| compound | symmetry | method | result |
|---|---|---|---|
| triclinic C12H11IO | P-1 | r2SCAN with spin–orbit coupling | valence spin splitting 0.00 meV; valence spin splitting coefficient α 0.00 eV Å; conduction spin splitting 0.00 meV; conduction spin splitting coefficient α 0.00 eV Å |
| La5Si3N9 | Cmce | r2SCAN with spin–orbit coupling | valence spin splitting 0.00 meV; valence spin splitting coefficient α 0.00 eV Å; conduction spin splitting 0.00 meV; conduction spin splitting coefficient α 0.00 eV Å |
| delafossite AgCoO2 | R-3m | r2SCAN with spin–orbit coupling | valence spin splitting 0.00 meV; valence spin splitting coefficient α 0.00 eV Å; conduction spin splitting 0.00 meV; conduction spin splitting coefficient α 0.00 eV Å |
| monoclinic K3ScIn2O6 | C2/m | r2SCAN with spin–orbit coupling | valence spin splitting 0.00 meV; valence spin splitting coefficient α 0.00 eV Å; conduction spin splitting 0.00 meV; conduction spin splitting coefficient α 0.00 eV Å |
| monoclinic C6H8CdN10O4 | C2/c | r2SCAN with spin–orbit coupling | valence spin splitting 0.00 meV; valence spin splitting coefficient α 0.00 eV Å; conduction spin splitting 0.00 meV; conduction spin splitting coefficient α 0.00 eV Å |
| Ba6TeSe2S3 | C2/m | r2SCAN with spin–orbit coupling | valence spin splitting 0.00 meV; valence spin splitting coefficient α 0.00 eV Å; conduction spin splitting 0.00 meV; conduction spin splitting coefficient α 0.00 eV Å |
| monoclinic TlBi2NpO8 | C2/m | r2SCAN with spin–orbit coupling | valence spin splitting 0.00 meV; valence spin splitting coefficient α 0.00 eV Å; conduction spin splitting 0.00 meV; conduction spin splitting coefficient α 0.00 eV Å |
| LiCoS2 | P-3m1 | r2SCAN with spin–orbit coupling | valence spin splitting 0.00 meV; valence spin splitting coefficient α 0.00 eV Å; conduction spin splitting 0.00 meV; conduction spin splitting coefficient α 0.00 eV Å |
| SrGe(PO4)2 | C2/c | r2SCAN with spin–orbit coupling | valence spin splitting 0.00 meV; valence spin splitting coefficient α 0.00 eV Å; conduction spin splitting 0.00 meV; conduction spin splitting coefficient α 0.00 eV Å |
| triclinic C28H22Cl4O4 | P-1 | r2SCAN with spin–orbit coupling | valence spin splitting 0.00 meV; valence spin splitting coefficient α 0.00 eV Å; conduction spin splitting 0.00 meV; conduction spin splitting coefficient α 0.00 eV Å |
| SrNiO3 | P63mc | r2SCAN with spin–orbit coupling | valence spin splitting 0.00 meV; conduction spin splitting 0.00 meV |
| monoclinic C13H17NO | P21 | r2SCAN with spin–orbit coupling | valence spin splitting 0.00 meV; conduction spin splitting 0.00 meV |
| monoclinic Rb2SeS3 | C2/c | r2SCAN with spin–orbit coupling | valence spin splitting 0.00 meV; valence spin splitting coefficient α 0.00 eV Å; conduction spin splitting 0.00 meV; conduction spin splitting coefficient α 0.00 eV Å |
| monoclinic C4H12AgNSe5 | Cc | r2SCAN with spin–orbit coupling | valence spin splitting 16 meV; conduction spin splitting 0.00 meV; conduction spin splitting coefficient α 0.06 eV Å |
| Ca3Sn2S7 | Pbam | r2SCAN with spin–orbit coupling | valence spin splitting 0.00 meV; valence spin splitting coefficient α 0.00 eV Å; conduction spin splitting 0.00 meV; conduction spin splitting coefficient α 0.00 eV Å |
| monoclinic AgPtF5 | C2/c | r2SCAN with spin–orbit coupling | valence spin splitting 0.00 meV; valence spin splitting coefficient α 0.00 eV Å; conduction spin splitting 0.00 meV; conduction spin splitting coefficient α 0.00 eV Å |
| tetragonal RbCaInCl4 | I4mm | r2SCAN with spin–orbit coupling | valence spin splitting 11 meV; conduction spin splitting 10 meV; conduction spin splitting coefficient α 0.12 eV Å |
| RbAg5S3 | P-62c | r2SCAN with spin–orbit coupling | valence spin splitting 0.00 meV; conduction spin splitting 0.00 meV |
| trigonal CsRb(BH4)2 | P-3m1 | r2SCAN with spin–orbit coupling | valence spin splitting 0.00 meV; valence spin splitting coefficient α 0.00 eV Å; conduction spin splitting 0.00 meV; conduction spin splitting coefficient α 0.00 eV Å |
| SrBiF5 | C2/c | r2SCAN with spin–orbit coupling | valence spin splitting 0.00 meV; valence spin splitting coefficient α 0.00 eV Å; conduction spin splitting 0.00 meV; conduction spin splitting coefficient α 0.00 eV Å |
| orthorhombic Ag2HgSiSe2S2 | Fmm2 | r2SCAN with spin–orbit coupling | valence spin splitting 0.00 meV; conduction spin splitting 0.00 meV; conduction spin splitting coefficient α 0.35 eV Å |
| Ba3Sr3Mo2N8 | P212121 | r2SCAN with spin–orbit coupling | valence spin splitting 4 meV; conduction spin splitting 3 meV |
| monoclinic SrAsH | P21/m | r2SCAN with spin–orbit coupling | valence spin splitting 0.00 meV; valence spin splitting coefficient α 0.00 eV Å; conduction spin splitting 0.00 meV; conduction spin splitting coefficient α 0.00 eV Å |
| rhombohedral CsBiS2 | R-3m | r2SCAN with spin–orbit coupling | valence spin splitting 0.00 meV; valence spin splitting coefficient α 0.00 eV Å; conduction spin splitting 0.00 meV; conduction spin splitting coefficient α 0.00 eV Å |